Simulation summary

DFT (r2SCAN) gives PtSi(001)/Si(001) interface with P substituted for Si (0.84×10¹⁴ per cm²) (remark: the Fermi level reaches a band edge; an idealized interface; this method failed its lab check) a ΔSBH for electrons (doped − undoped) of -0.17 eV.